Simulation summary

r2SCAN+rVV10 predicts that NiC2N2SeS (Cm) (spins up-up-down) (remark: doubtful) has an energy measured from the state obtained with initially parallel spins of 13.80 meV per Ni atom.